Calculated properties

[optPBE-vdW] CGe2 (I41/amd): unit cell volume = 190.6 Å³, number of formula units Z = 4, volume per atom = 15.89 Å³
[SevenNet-0 (machine-learned potential)] CrPbF4 (C2/m): unit cell volume = 198.4 Å³, number of formula units Z = 2